Calculated properties

With PBEsol, we obtain for a (001)-oriented surface of CoCr [Pmma] (film 4.3 angstroms in thickness) a D(E) averaged from about 0.2 eV below to about 0.2 eV above E$_{F}$ of 1.585 states/eV per atom.
Calculations on Y2Ag5Si2 [P4/mmm] with PBEsol yield a D(E) averaged from about 0.2 eV below to about 0.2 eV above E$_{F}$ of 0.504 states/eV per atom.
With LDA, we obtain for Pb$_{8}$Co [P$\bar{6}$2m] (in the CoIn$_{8}$ lattice) a D(E) averaged from about 0.2 eV below to about 0.2 eV above E$_{F}$ of 0.519 states/eV per atom.
With PBEsol, we obtain for ordered Sb$_{2}$S$_{0.5}$Se$_{2.5}$ [C2/m] (biaxially strained by -1.2% in the (001) plane) a D(E) averaged from about 0.2 eV below to about 0.2 eV above E$_{F}$ of 0.180 states/eV per atom, a strain energy per atom of 1.712 meV atom⁻¹ and a direction-averaged in-plane stress σ$_{ip}$ (positive for tension) of -0.856 GPa.
With r2SCAN-L, we obtain for Au$_{3}$Co$_{2}$Ti$_{3}$ [P$\bar{6}$2m] a D(E) averaged from about 0.2 eV below to about 0.2 eV above E$_{F}$ of 0.736 states/eV per atom.
With HSE06, we obtain for Al$_{2}$NiHf$_{6}$ [P$\bar{6}$2m] a D(E) averaged from about 0.2 eV below to about 0.2 eV above E$_{F}$ of 0.615 states/eV per atom.
With optB88-vdW, we obtain for MoRu$_{4}$Nb$_{3}$ [P4/mmm] a D(E) averaged from about 0.2 eV below to about 0.2 eV above E$_{F}$ of 1.393 states/eV per atom.
Calculations on a (001)-oriented surface of VTiSi$_{4}$ [C2/m] (film 14.2 angstroms in thickness) with PBEsol yield a D(E) averaged from about 0.2 eV below to about 0.2 eV above E$_{F}$ of 0.419 states/eV per atom.
With SCAN+rVV10, we obtain for LaYAuZn [P4mm] a D(E) averaged from about 0.2 eV below to about 0.2 eV above E$_{F}$ of 0.738 states/eV per atom and an average v$_{F}$ of 3.692 10⁵ m/s.
Calculations on Hf$_{2}$OF$_{5}$ [Immm] with r²SCAN yield a D(E) averaged from about 0.2 eV below to about 0.2 eV above E$_{F}$ of 0.366 states/eV per atom.
With LDA, we obtain for Ni$_{7}$Si [Fm$\bar{3}$m] a D(E) averaged from about 0.2 eV below to about 0.2 eV above E$_{F}$ of 1.414 states/eV per atom, a spin polarisation in the vicinity of the Fermi level of -49.25 % and a largest local spin magnetic moment μ$_{spin}$ of 0.445 μB.
Calculations on Sn$_{3}$Ag$_{4}$Ba$_{2}$P [P$\bar{4}$m2] ([110]–[001] shear strain: +3%) with PBEsol yield a D(E) averaged from about 0.2 eV below to about 0.2 eV above E$_{F}$ of 0.439 states/eV per atom, a strain energy per atom of 1.260 meV atom⁻¹ and a stress in shear of 0.594 GPa.
Calculations on PdPtSi$_{4}$ [P4/mmm] (at p = 10 GPa) with HSE06 yield a D(E) averaged from about 0.2 eV below to about 0.2 eV above E$_{F}$ of 0.170 states/eV per atom.
With PBEsol, we obtain for Sc3Au2In [P4/mmm] a D(E) averaged from about 0.2 eV below to about 0.2 eV above E$_{F}$ of 0.779 states/eV per atom, a G$_{Hill}$ of 35.40 GPa, a Hill-averaged Young's modulus of 94.77 GPa, a single-crystal elastic constant C11 of 126.9 GPa, a single-crystal elastic constant C12 of 84.98 GPa and a single-crystal elastic constant C13 of 86.83 GPa.
With HSE06, we obtain for ZnPd$_{2}$Ag [Fm$\bar{3}$m] a D(E) averaged from about 0.2 eV below to about 0.2 eV above E$_{F}$ of 0.136 states/eV per atom.
With r²SCAN, we obtain for ordered ScSe$_{0.2}$S$_{0.8}$ [Immm] (-0.5% uniaxial strain parallel to [100]) a D(E) averaged from about 0.2 eV below to about 0.2 eV above E$_{F}$ of 0.545 states/eV per atom, a strain energy per atom of 0.177 meV atom⁻¹ and a uniaxial stress σ (positive in tension) of -0.571 GPa.
Calculations on TaAl$_{2}$C$_{2}$ [Immm] (at p = 1.5 GPa) with HISS yield a D(E) averaged from about 0.2 eV below to about 0.2 eV above E$_{F}$ of 0.215 states/eV per atom.
Calculations on Ag$_{3}$Pt [Pm$\bar{3}$m] with AM05 yield a D(E) averaged from about 0.2 eV below to about 0.2 eV above E$_{F}$ of 0.341 states/eV per atom and an average v$_{F}$ of 8.435 10⁵ m/s.
With PBEsol, we obtain for Mg6AlSn [Amm2] a D(E) averaged from about 0.2 eV below to about 0.2 eV above E$_{F}$ of 0.359 states/eV per atom.
Calculations on SnTi$_{2}$Mg [P4/mmm] with r²SCAN yield a D(E) averaged from about 0.2 eV below to about 0.2 eV above E$_{F}$ of 0.907 states/eV per atom, an average v$_{F}$ of 3.355 10⁵ m/s, a direction-averaged ω$_{p}$ of 4.200 eV, an in-plane Drude plasma frequency of 4.495 eV, a c-axis Drude plasma frequency of 3.536 eV and a product of resistivity and electron mean free path, averaged over directions of 10.95 10⁻¹⁶ Ω m².
Calculations on a (10$\bar{1}$0)-oriented surface of ZrNiAl-type AlPdGd (film 6.2 angstroms in thickness) with HSE06 (remark: doubtful) yield a D(E) averaged from about 0.2 eV below to about 0.2 eV above E$_{F}$ of 0.541 states/eV per atom.
With r²SCAN, we obtain for Al$_{3}$RhRu$_{4}$Ti$_{2}$ [P4mm] a D(E) averaged from about 0.2 eV below to about 0.2 eV above E$_{F}$ of 0.443 states/eV per atom.
Calculations on SnNbTi$_{2}$ [Cmcm] with HSE06 yield a D(E) averaged from about 0.2 eV below to about 0.2 eV above E$_{F}$ of 0.661 states/eV per atom.
With HSE06, we obtain for A15 Ta a D(E) averaged from about 0.2 eV below to about 0.2 eV above E$_{F}$ of 0.344 states/eV per atom.